Computed values

vdW-DF-C09 run on cubic CdO2 (Pa-3) finished: volume of the unit cell (12 atoms) = 150.4 Å³
r2SCAN+rVV10 run on Li2SrI4 (C2/m) finished: volume of the unit cell (14 atoms) = 532.0 Å³